Q: What does r2SCAN+rVV10 give for monoclinic Tl3RuBr6 (P2_1/c, No. 14)?
A: The hull distance is 42 meV per atom, the cohesive energy of the solid is 2.97 eV per atom, the crystallographic density Dx is 6.39 g cm⁻³ and the E_form (SOC) is -0.657 eV per atom.

Task: estimate the DFT (r2SCAN) result for tetragonal AuInTe2 (I-42m, No. 121) (remark: signs depend on the cell's orientation).
Answer: d14 (SHG) -63.2 pm/V

Q: What does DFT (r2SCAN) give for In2TlAl2Sb5 (Imm2)?
A: The lowest zone-centre optic mode frequency (negative when imaginary) is 25.90 1/cm.

Task: estimate the r2SCAN with spin–orbit coupling result for cubic HfMnFe4 (F-43m, No. 216).
Answer: Hf orbital magnetic moment (spin quantization axis along a) -0.034 μ_B, Mn orbital magnetic moment (spin quantization axis along a) -0.007 μ_B and Fe orbital magnetic moment (spin quantization axis along a) 0.036 μ_B